At the r²SCAN level, a NiCu₂Zn(100) slab in No. 123 (NSP calculation) shows an E_surf of 1.9 J m⁻².

At the r²SCAN level, a LuHf₂Re₆(011̄2) slab in No. 166 shows an E_surf of 3.0 J m⁻².

According to r²SCAN, an Y₂HgO₄(111) slab in No. 12 has an E_surf of 0.8 J m⁻².

According to r²SCAN, a LaMn₂Si₂(001) slab in No. 139 has an E_surf of 1.5 J m⁻².

According to HSE06, an Ag₂Cu₇Al₃(010) slab in No. 44 (film thickness 5.5 Å) (remark: doubtful: it includes the strain energy of another functional's geometry) has an E_surf of 1.6 J m⁻².

At the r²SCAN+rVV10 level, a PaHfTc₂(331) slab in No. 225 shows an E_surf of 2.2 J m⁻².

At the r²SCAN+rVV10 level, a Pt₂Ni₃B₂(110) slab in No. 12 (film thickness 8.4 Å) shows an E_surf of 2.9 J m⁻².

According to r²SCAN, a Ta₃Tc(114) slab in No. 123 has an E_surf of 3.2 J m⁻².

At the r²SCAN level, a (010)-oriented surface of SnO(SO₄) in No. 62 shows an E_surf of 0.5 J m⁻².

According to r²SCAN, an ErZnAsO(001) slab in No. 129 (top layer half a plane of Zn, then As) has an E_surf of 1.3 J m⁻².

At the r²SCAN level, an Y₂ZrN₃(101̄) slab in No. 12 shows an E_surf of 1.3 J m⁻².

At the GGA-PBEsol level, a MnB₄(010) slab in No. 58 (film thickness 8.0 Å) shows an E_surf of 4.2 J m⁻².